Simulation summary

We ran r2SCAN meta-GGA on a (111)-oriented surface of cubic Ta2WRe (space group Fm-3m) and found that its workfunction is 3.92 eV.
When a (110)-oriented surface of tetragonal ScHfZn2 (space group P4/mmm) (9.2 Å film) is calculated with optB88-vdW, the calculated E_gap is 0.00 eV.
We ran r2SCAN meta-GGA on hexagonal platinum silicide (space group P6_3/mmc) and found that its V_zz at the Si nucleus is 1.16 ×10²¹ V/m² and its EFG asymmetry parameter η at the Si site is 0.00.
We ran r2SCAN meta-GGA on orthorhombic RbNaReH9 (space group Pnma) and found that its c-axis hole effective mass is 3.8 m₀, its hole effective mass along [010] is 9.1 m₀ and its hole effective mass along a is 18 m₀.
We ran r2SCAN meta-GGA on CaYIr2Al (space group C2) and found that its atomic volume is 20.2 Å^3/atom.
When tetragonal Ag2MgSnSe4 (space group P-42m) is calculated with perturbation theory (r2SCAN), the ε_∞ (AMSET input) is 7.9.
When a SiSe2(110)/Cu3TaSe4(100) junction is calculated with r2SCAN+rVV10 with HSE06 band edges, the VBO (SiSe2 − Cu3TaSe4) is -1.33 eV and the CBO (SiSe2 − Cu3TaSe4) is -1.07 eV.
When the PrSF(001)/BaSnO3(100) interface is calculated with r2SCAN+rVV10, the work of separation is 1.27 J m⁻², the shortest film–substrate distance is 2.47 Å and the interface dipole is 0.631 eV.
When tetragonal Cs2GeF2Cl4 (space group I4/mmm) (at 1 GPa) is calculated with HSE06+BSE, the binding energy E_b of the lowest-energy direct exciton is 1.692 eV, the lowest optically allowed excitonic transition energy is 3.387 eV and the refractive index n at 589 nm with electron-hole interaction is 1.744.
We ran HSE06 hybrid DFT on orthorhombic Al3As2Sb (space group Imm2) (+4.5% biaxial strain in the (010) plane, other dimensions held) and found that its calculated E_gap is 1.53 eV.
We ran r2SCAN meta-GGA on trigonal Na2GeTeO6 (space group P-31c) and found that its CBM effective mass is 0.48 m₀.
We ran r2SCAN meta-GGA on orthorhombic LiTiMoO4 (space group Cmcm) and found that its Néel point is 109 K, its T_ord (mean field) is 588 K, its Curie–Weiss temperature is -511 K, its spin-wave bandwidth is 119 meV, its largest spin-wave velocity is 56 km s⁻¹ and its smallest spin wave velocity is 3.1 km s⁻¹.